Computed values

* Sr2TiO3F2 (P4/nmm), at 300 K: r²SCAN lattice contribution to the thermal conductivity parallel to a 4.3 W m⁻¹ K⁻¹, lattice thermal conductivity along [010] 4.3 W m⁻¹ K⁻¹, κ_L,c 1.5 W m⁻¹ K⁻¹
* Be5Te3Se2 (I-4m2), at 600 K: r²SCAN lattice thermal conductivity 16 W m⁻¹ K⁻¹, k_L (no isotope scattering) 18 W m⁻¹ K⁻¹, lattice thermal conductivity κ_L for 100 nm grains 9.5 W m⁻¹ K⁻¹, lattice heat diffusivity 8.4 mm²/s, volumetric specific heat at constant volume 1.93 MJ/(m³ K), anharmonic phonon line width in % of frequency (heat-capacity-weighted average) 1.1
* δ′-NbN, at 600 K: r²SCAN (remark: metallic, and in good metals electrons carry most of the heat; by r2SCAN, their part is 41 W/(m K) at 300 K; the lattice part leaves out scattering by electrons, so may be too high) lattice contribution to the thermal conductivity parallel to a 64 W m⁻¹ K⁻¹, lattice thermal conductivity along [010] 64 W m⁻¹ K⁻¹, κ_L,c 51 W m⁻¹ K⁻¹
* In2ZnTeSe3 (#1), at 300 K: r2SCAN+rVV10 lattice contribution to the thermal conductivity parallel to a 4.4 W m⁻¹ K⁻¹, lattice thermal conductivity along [010] 4.7 W m⁻¹ K⁻¹, κ_L,c 5.2 W m⁻¹ K⁻¹
* BaAl(BO3)F2 (P-62c), at 600 K: r²SCAN lattice contribution to the thermal conductivity parallel to a 1.9 W m⁻¹ K⁻¹, lattice thermal conductivity along [010] 1.9 W m⁻¹ K⁻¹, κ_L,c 1.5 W m⁻¹ K⁻¹
* ZnMn(CO3)2 (R-3), at 600 K: r2SCAN+U lattice contribution to the thermal conductivity parallel to a 3.0 W m⁻¹ K⁻¹, lattice thermal conductivity along [010] 3.0 W m⁻¹ K⁻¹, κ_L,c 2.7 W m⁻¹ K⁻¹
* Ag6GeO8Se (#141), at 300 K: r²SCAN lattice contribution to the thermal conductivity parallel to a 1.0 W m⁻¹ K⁻¹, lattice thermal conductivity along [010] 1.0 W m⁻¹ K⁻¹, κ_L,c 0.97 W m⁻¹ K⁻¹
* O3-RhNaO2 (#166), at 300 K: r²SCAN lattice contribution to the thermal conductivity parallel to a 54 W m⁻¹ K⁻¹, lattice thermal conductivity along [010] 54 W m⁻¹ K⁻¹, κ_L,c 9.2 W m⁻¹ K⁻¹
* ordered In0.25Al0.75N (#8), at 600 K: r²SCAN lattice thermal conductivity 34 W m⁻¹ K⁻¹, k_L (no isotope scattering) 34 W m⁻¹ K⁻¹, lattice thermal conductivity κ_L for 100 nm grains 18 W m⁻¹ K⁻¹, lattice heat diffusivity 11 mm²/s, volumetric specific heat at constant volume 3.16 MJ/(m³ K), anharmonic phonon line width in % of frequency (heat-capacity-weighted average) 0.76
* GaInAg2Te2Se2 (#5), at 300 K: r2SCAN+rVV10 lattice contribution to the thermal conductivity parallel to a 0.64 W m⁻¹ K⁻¹, lattice thermal conductivity along [010] 0.48 W m⁻¹ K⁻¹, κ_L,c 0.59 W m⁻¹ K⁻¹